DFT results

Q: What does DFT-r2SCAN give for Fe1 Mn3 Nb2 [P63/mmc, no. 194]?
A: The 4d-projected electron count per Nb site in the occupied bands is 4.4, the mean energy of the filled niobium 4d states measured from the Fermi level is -2.29 eV, the 3d-projected electron count per Mn site in the occupied bands is 5.8, the mean energy of the filled manganese 3d states measured from the Fermi level is -2.35 eV, the 3d-projected electron count per Fe site in the occupied bands is 6.8 and the mean energy of the filled iron 3d states measured from the Fermi level is -2.37 eV.

Q: What does DFT-r2SCAN give for Ta2Ni9Be [P4/mmm]?
A: The bulk modulus K is 230 GPa.

Q: What does r2SCAN+D3(BJ) give for a neutral Se-on-S antisite in Hf3TiS2Se6 [C2/m] (36-atom cell)?
A: The calculated max. energy gap near E_F is 0.325 eV and the calculated energy gap between occupied and unoccupied states is 0.325 eV.

Task: estimate the DFT-r2SCAN result for TbBi2O4I [P4/mmm].
Answer: 5d-projected electron count per Tb site in the occupied bands 1.1, centroid of the occupied Tb 5d PDOS (E_VBM = 0) -3.32 eV, 6s-projected electron count per Bi site in the occupied bands 1.7, centroid of the occupied Bi 6s PDOS (E_VBM = 0) -8.67 eV, 6p-projected electron count per Bi site in the occupied bands 1.5 and centroid of the occupied Bi 6p PDOS (E_VBM = 0) -3.73 eV

Q: What does r2SCAN with HSE06 band edges give for Mo on the Mg site in majindeite (Mg2Mo3O8) (site 2b at 1/3 2/3 0.44) (remark: further charges may be stable)?
A: The number of unpaired electrons in the +3 charge state is 1, the number of unpaired electrons in the +2 charge state is 2, the number of unpaired electrons in the +1 charge state is 3 and the number of unpaired electrons in the 0 charge state is 2.

Q: What does r2SCAN+rVV10 give for Ge2 In1 Te3 Y6 [C2/m, no. 12]?
A: The ρλ product along the least favorable axis is 76.7 ×10⁻¹⁶ Ω m².

Task: estimate the DFT-r2SCAN result for As1 O4 Zr1 [Cm, no. 8] (at 600 K).
Answer: κ_L along a in a single 100 nm grain 2.1 W/(m K), phonon thermal conductivity in the b direction inside one 100 nm grain 2.7 W/(m K) and lattice thermal conductivity along the c axis within a single 100 nm grain 1.4 W/(m K)

Task: estimate the DFT-r2SCAN result for a Ni2 Pd1 Pt1(11-20) slab [R-3m, no. 166] (5.3 Å film).
Answer: DOS within ~0.2 eV of E_F 0.638 states/eV per atom, spin polarization near the Fermi level -53.08 % and largest atomic spin magnetic moment 1.179 μ_B

Q: What does DFT-HSE06 give for a Sc atom occupying a Ga lattice site adjacent to a Be atom occupying a Ga lattice site in Ga1 N1?
A: The E_b (E_F at the VBM, > 0 is attractive) is 0.13 eV, the E_b (E_F at midgap, > 0 is attractive) is 0.07 eV, the E_b (E_F at the CBM, > 0 is attractive) is 0.07 eV and the E_b (neutral pair from neutral constituents, > 0 is attractive) is 0.13 eV.

Q: What does r2SCAN+rVV10 with HSE06 band edges give for a Bi4Si3O12(100)/CaMoO4(001) stack?
A: The hole barrier from the film into the substrate is 0.70 eV.

Task: estimate the r2SCAN + spin-orbit coupling result for conduction electrons in F6 Na1 Sb1 [Fm-3m, no. 225].
Answer: thermopower S with 1e+18 carriers/cm³ at 300 K -477 uV/K, thermopower S with 1e+19 carriers/cm³ at 300 K -282 uV/K, thermopower S with 1e+20 carriers/cm³ at 300 K -112 uV/K and thermopower S with 1e+21 carriers/cm³ at 300 K -28 uV/K

Task: estimate the r2SCAN + spin-orbit coupling result for beta-HgCrO4.
Answer: intrinsic S at 900 K -94 uV/K

Task: estimate the r2SCAN+rVV10 result for Cl1 In1 S4 Sb2 [C2/m, no. 12].
Answer: E_hull 0.0 meV atom⁻¹, E_coh 3.35 eV/atom, mass per unit volume 4.45 g/cm^3 and spin-orbit-corrected formation energy per atom -0.610 eV/atom

Task: estimate the DFT-r2SCAN result for Mg2 Ni2 Ru1 Zn5 [P4/mbm, no. 127].
Answer: average Bader volume per Mg atom 5.8 Å³, average Bader volume per Ni atom 16.2 Å³, average Bader volume per Ru atom 20.5 Å³ and average Bader volume per Zn atom 15.3 Å³

Task: estimate the r2SCAN+rVV10 result for Pm-3m YB6(110) on I-43d Bi4Si3O12(110).
Answer: smallest cross-interface atomic separation 1.54 angstrom and interface dipole -0.853 eV

Task: estimate the DFT-r2SCAN result for Ge1 Mn1 Nb1 Ru1 [F-43m, no. 216].
Answer: bulk modulus K 247 GPa

Q: What does r2SCAN+rVV10 give for P10 Sr11 [I4/mmm, no. 139]?
A: The average Bader volume per Sr atom is 19.7 Å³ and the average Bader volume per P atom is 33.6 Å³.

Task: estimate the DFT-r2SCAN result for Ca4Au5Zn3 [Pm].
Answer: ρλ product along the least favorable axis 18.2 ×10⁻¹⁶ Ω m²

Q: What does HSE06 + spin-orbit coupling give for holes in 2H-PbI2 [P-3m1]?
A: The (S²σ/τ)_max at T = 300 K is 16 ×10¹⁰ W/(m K² s), the (S²σ/τ)_max at T = 600 K is 43 ×10¹⁰ W/(m K² s) and the (S²σ/τ)_max at T = 900 K is 63 ×10¹⁰ W/(m K² s).

Q: What does r2SCAN+rVV10 give for Bi1 Gd1 O1 Se2 [P4/nmm, no. 129]?
A: The Gd spin moment magnitude (with SOC) is 6.83 μ_B.

Task: estimate the DFT-r2SCAN result for HfCoAs [F-43m].
Answer: Hf root mean square displacement (1D RMSD) at 0 K 0.028 angstrom, Co root mean square displacement (1D RMSD) at 0 K 0.037 angstrom and As root mean square displacement (1D RMSD) at 0 K 0.035 angstrom

Task: estimate the DFT-r2SCAN result for K5Pt2H2S4O12Cl4F [Cm].
Answer: calculated bandgap 0.62 eV

Q: What does r2SCAN+rVV10 give for Sr3SiO(010) on top of triclinic HfZrO4(001) [baddeleyite (001)], fit 2?
A: The work of separation is 1.51 J/m2, the smallest cross-interface atomic separation is 1.97 angstrom and the interface dipole is -1.40 eV.

Task: estimate the r2SCAN+rVV10 result for a Br5 Te4 U1(010) slab [P-1, no. 2] (outermost layer Br, subsurface Br and Te).
Answer: local moment on the uranium atoms nearest the surface 1.94 μ_B

Q: What does DFT-r2SCAN give for Au3 Ca3 Mg2 [P63/mcm, no. 193]?
A: The electron population outside the atomic regions per formula unit is 0.02.

Task: estimate the DFT-r2SCAN result for AgCu2MnSe4 [P1].
Answer: net magnetization 0.27 μ_B/atom

Task: estimate the r2SCAN with HSE06 band edges result for a Li atom occupying a Zn lattice site in Mg5 O6 Zn1 [C2/m, no. 12] (in the growth that favours it most) (remark: further charges may be stable).
Answer: formation energy with the Fermi level at midgap -0.81 eV

Q: What does DFT-r2SCAN give for Co1 V3 Zr2 [Amm2, no. 38]?
A: The ρλ product along the least favorable axis is 32.8 ×10⁻¹⁶ Ω m² and the transport spin polarization is 28 %.

Q: What does vdW-DF3-opt2 give for W [Fd-3m] (+0.75% biaxial strain in the (001) plane)?
A: The DOS within ~0.2 eV of E_F is 1.371 states/eV per atom, the total energy per atom referenced to zero strain is 0.583 meV atom⁻¹ and the average in-plane stress (tensile positive) is 1.070 GPa.

Q: What does DFT-PBEsol give for Bi1 K1 O2 [C2/c, no. 15] (+3% biaxial strain in the (010) plane, other dimensions held)?
A: The lowest Γ-point phonon frequency excluding acoustic modes (imaginary reported as negative) is 64.97 cm⁻¹, the mean clamped-ion dielectric constant is 4.242 and the direction-averaged n(0) is 2.060.

Q: What does DFT-r2SCAN give for Ag2 O4 Si1 Zn1 [I-4, no. 82]?
A: The bulk modulus K is 118 GPa.

Q: What does r2SCAN+rVV10 give for Ca2 O1 Sc2 Sn2 [I4/mmm, no. 139]?
A: The mass per unit volume is 4.40 g/cm^3, the decomposition energy (negative if stable) is -46 meV atom⁻¹, the E_coh is 4.82 eV/atom and the electronic DOS g(E_F) is 0.10 per eV per atom.